Calculated properties

crystal & symmetry & functional & magnetic anisotropy constant K [MJ/m³] & magnetic anisotropy energy (MAE) [meV per magnetic atom] \\
\hline
tetragonal In2CuRh4Cr & P4/mmm & r2SCAN + SOC & 0.34 & 0.25 \\